{"compound": "cubic Nb₆RhAu", "space_group": "Pm3̄", "method": "MS-PBEl", "unit-cell volume (8 atoms) [Å³]": 137.8}
{"compound": "tetragonal Hf₃Si₂", "space_group": "P4/mbm", "method": "SCAN", "unit-cell volume [Å³]": 176.0, "number of formula units Z": 2}
{"compound": "NdOs2BeB", "space_group": "F222", "method": "r2SCAN", "unit-cell volume [Å³]": 635.6, "number of atoms in the cell": 40}
{"compound": "trigonal ZrTiS₄", "space_group": "P3̄m1", "method": "PBE+D3(BJ)", "unit-cell volume [Å³]": 119.7, "number of formula units Z": 1, "volume per atom [Å³]": 19.95}
{"compound": "orthorhombic CTe₂", "space_group": "Cmce", "method": "rev-vdW-DF2", "unit-cell volume [Å³]": 387.2, "number of formula units Z": 4}
{"compound": "rhombohedral Y₃N₂", "space_group": "R3̄m", "method": "PBEsol", "unit-cell volume (hexagonal axes, Z = 3) [Å³]": 270.3}
{"compound": "orthorhombic Sr₃InAs₃", "space_group": "Pnma", "method": "r2SCAN+rVV10", "unit-cell volume (28 atoms) [Å³]": 818.4}
{"compound": "tetragonal SrRh₂Sn₂", "space_group": "I4/mmm", "method": "PBEsol", "unit-cell volume (10 atoms) [Å³]": 221.0}